{"compound": "ScCu3Ga2 intermetallic", "space_group": "No. 191", "system": "along: 0 0 1", "method": "DFT (r2SCAN)", "ideal tensile strength along c [GPa]": 17.1, "tensile strain at the peak stress [%]": 20}